{"formula": "Hf4MnGa", "sg": "P4/mcc", "xc": "HSE06", "unit cell volume [Å³]": 237.1, "number of atoms in the cell": 12, "volume per atom [Å³]": 19.76}
{"formula": "CsMnGaF6", "sg": "Imma", "xc": "r²SCAN+U", "unit cell volume (36 atoms) [Å³]": 578.9, "volume per atom [Å³]": 16.08}
{"formula": "Nd2Cd4Sb2As3", "sg": "R-3m", "xc": "r²SCAN", "unit cell volume (hexagonal axes, Z = 3) [Å³]": 934.2}
{"formula": "Ta3V5O20", "sg": "P4", "xc": "r²SCAN+U", "unit cell volume [Å³]": 355.6, "number of formula units Z": 1}
{"formula": "Ba2Zn3O4Cl2", "sg": "I4/mmm", "xc": "r²SCAN", "unit cell volume [Å³]": 426.6, "number of formula units Z": 2, "volume per atom [Å³]": 19.39}
{"formula": "TaSi2", "sg": "Fddd", "xc": "CHGNet 0.3.0 (machine-learned potential)", "unit cell volume [Å³]": 352.2, "number of atoms in the cell": 24}
{"formula": "Pb3SnTe4", "sg": "Cmmm", "xc": "r²SCAN", "unit cell volume [Å³]": 548.2, "number of formula units Z": 2, "volume per atom [Å³]": 34.26}
{"formula": "HfZrCr2Mo2", "sg": "Imm2", "xc": "HSE06", "unit cell volume [Å³]": 195.4, "number of formula units Z": 2, "volume per atom [Å³]": 16.28}
{"formula": "B2 cobalt aluminide", "sg": "Pm-3m", "xc": "PBEsol", "unit cell volume (Z = 1) [Å³]": 22.66}
{"formula": "Cu2V3BiO8", "sg": "P-1", "xc": "PBE+U", "unit cell volume (28 atoms) [Å³]": 338.5}
{"formula": "NaGe3", "sg": "Pm-3m", "xc": "PBEsol", "unit cell volume [Å³]": 75.58, "number of formula units Z": 1}
{"formula": "Tl2MoO6", "sg": "P321", "xc": "r²SCAN", "unit cell volume [Å³]": 356.9, "number of formula units Z": 3}
{"formula": "Ag4TeSe", "sg": "P4mm", "xc": "r²SCAN", "unit cell volume [Å³]": 157.9, "number of atoms in the cell": 6}
{"formula": "CdHg2TeSSe", "sg": "P21", "xc": "PBEsol", "unit cell volume [Å³]": 349.5, "number of formula units Z": 2}
{"formula": "diamond cubic Si", "sg": "Fd-3m", "xc": "rSCAN", "unit cell volume (8 atoms) [Å³]": 161.1}
{"formula": "V(AsO3)(O2)", "sg": "Cc", "xc": "r²SCANh", "unit cell volume [Å³]": 441.0, "number of formula units Z": 4}
{"formula": "GeSn2N4", "sg": "I-42d", "xc": "PBE", "unit cell volume (Z = 4) [Å³]": 388.0, "volume per atom [Å³]": 13.86}
{"formula": "TaW2N3", "sg": "P-6m2", "xc": "PET-OMat-S (machine-learned potential)", "unit cell volume [Å³]": 63.50, "number of formula units Z": 1}
{"formula": "Rb2CaOsO6", "sg": "Fm-3m", "xc": "PBE", "unit cell volume (40 atoms) [Å³]": 612.8}
{"formula": "KSb2Cl7", "sg": "P-1", "xc": "r²SCAN+rVV10", "unit cell volume (20 atoms) [Å³]": 576.6}
{"formula": "RuO2", "sg": "Pa-3", "xc": "HSE06", "unit cell volume [Å³]": 113.9, "number of atoms in the cell": 12}
{"formula": "NiSn2", "sg": "I4/mcm", "xc": "PBEsol", "unit cell volume (12 atoms) [Å³]": 221.7}
{"formula": "NaSc(SeO3)2", "sg": "Pnma", "xc": "revTPSS", "unit cell volume (40 atoms) [Å³]": 584.4}
{"formula": "face-centered cubic platinum", "xc": "r²SCAN", "unit cell volume (4 atoms) [Å³]": 61.16}
{"formula": "VReP2", "sg": "P-3m1", "xc": "r²SCAN-L", "unit cell volume (4 atoms) [Å³]": 54.78, "volume per atom [Å³]": 13.70}
{"formula": "Na3LuCl6", "sg": "P21/c", "xc": "r²SCAN+rVV10", "unit cell volume [Å³]": 475.0, "number of formula units Z": 2}
{"formula": "IrCu2Al", "sg": "F-43m", "xc": "HSE12s", "unit cell volume (16 atoms) [Å³]": 206.0, "volume per atom [Å³]": 12.87}
{"formula": "Pd2TeSe", "sg": "P-6m2", "xc": "PBEsol", "unit cell volume (4 atoms) [Å³]": 77.90}
{"formula": "Pt12SnPb3", "sg": "Im-3m", "xc": "PET-OMAD-S (machine-learned potential)", "unit cell volume (Z = 2) [Å³]": 533.2}
{"formula": "Ti2SSe2Te", "sg": "P-3m1", "xc": "PBE+D3(BJ)", "unit cell volume (12 atoms) [Å³]": 257.1}
{"formula": "Mg4Ni3Cu", "sg": "C2/m", "xc": "MACE-MPA-0 (machine-learned potential)", "unit cell volume (Z = 2) [Å³]": 233.0, "volume per atom [Å³]": 14.56}
{"formula": "RbAlO2 (rubidium aluminate)", "sg": "I-42d", "xc": "M06-SX", "unit cell volume [Å³]": 248.2, "number of atoms in the cell": 16, "volume per atom [Å³]": 15.51}